[DFT-HSE06] WNbTe4 (P-3m1), neutral vacant W site (Va_{W}), periodic cell with 48 atoms (remark: doubtful: the cells may differ in a second way, such as a distortion that only some of them made, so their differences needn't come from the stated change): DOS near E_F (about ±0.4 eV) = 0.451 states/eV per atom
[DFT-r2SCAN] FeIr3 (Pm-3m), +2.25% uniaxial strain along [110], other dimensions held: DOS near E_F (about ±0.4 eV) = 0.925 states/eV per atom, max. atomic spin moment m_s = 3.156 Bohr magnetons
[DFT-PBEsol] Ga2Ag2STe3 (Pm), ordered P1 structure with 50% unlike-atom pairs: DOS near E_F (about ±0.4 eV) = 0.260 states/eV per atom, energy relative to the ordered C2 structure = 95.09 meV/atom
[DFT-PBEsol] Pt2VMoSe8 (P2): DOS near E_F (about ±0.4 eV) = 0.390 states/eV per atom, spin polarization around the Fermi energy = -10.74 %, max. atomic spin moment m_s = 1.130 Bohr magnetons
[DFT-HSE06] HfMgSb (Fmmm): DOS near E_F (about ±0.4 eV) = 0.378 states/eV per atom
[r²SCAN+SOC] PtTi2SiGe (I4/m): DOS near E_F (about ±0.4 eV) = 0.606 states/eV per atom
[LAK] Ti4N (Pm-3m): DOS near E_F (about ±0.4 eV) = 0.970 states/eV per atom
[r²SCAN+D3(BJ)] Al2Mo2Ti3C3 (R3m), neutral vacant C site (Va_{C}) (site 3 of 3), periodic cell with 40 atoms: DOS near E_F (about ±0.4 eV) = 0.481 states/eV per atom